Calculated properties

Measurements on ZnO (Fm-3m) find a density of 6.91 g/cm³ (rock salt) and a = 4.28 Å (NaCl type).
Task: estimate the PBEsol result for rock-salt zinc(II) oxide.
Answer: crystal density 6.963 g/cm³, mean distance to the closest neighbouring atom 2.133 Å, lattice parameter a 4.266 Å and mean Zn-site bond distance (CN = 6) 2.133 Å

Task: estimate the r2SCAN+U fit to orders, Monte Carlo result for Mn4SiO6 (I-4) (transition: Néel).
Answer: T_N (fit to magnetic configurations) 188 K

Q: What does r2SCAN give for Zr6BiSb (Pm-3, cubic)?
A: The magnetic moment per atom is 0.0 Bohr magnetons per atom.

In the lab, WTe2 (orthorhombic, Pmn21) shows a density of 9.43 g/cm³ (298 K).
Task: estimate the r2SCAN+D4 result for 2H-tungsten telluride (P63/mmc, hexagonal).
Answer: crystal density 9.38 g/cm³ and signed distance to the hull of all other phases (positive above) 31 meV/atom